Computed values

compound	symmetry	system	functional	remark	result
CsRbSn2O3	R-3m	-2.4% biaxial strain in the (10-10) plane, other dimensions held	HISS	-	lowest optical phonon at the zone centre (negative if imaginary) 53.31 cm⁻¹
SnReS2Se2	P-3m1	-	optB86b-vdW	doubtful: it includes the strain energy of another functional's geometry	formation energy -0.22 eV per atom